Calculated properties

When the magnesium rubidium chloride MgRbCl₃ (Pm3̄m, #221) is calculated with vdW-DF-cx, the unit cell volume (Z = 1) is 126.7 Å³ and the volume per atom is 25.34 Å³. When the lanthanum titanium oxide La₂Ti₂O₇ (Cmc2₁, #36) is calculated with HSE06, the unit cell volume is 555.7 Å³ and the number of formula units Z is 4. We ran TM on Sn₂PbSSe₂ (P3̄m1, #164) (remark: doubtful: the cell isn't fully relaxed) and found that its unit cell volume is 157.8 Å³, its number of atoms in the cell is 6 and its volume per atom is 26.30 Å³. When the vanadium manganese nickel phosphide VMn₂NiP₂ (Pmc2₁, #26) is calculated with r2SCAN, the unit cell volume is 146.6 Å³ and the number of formula units Z is 2.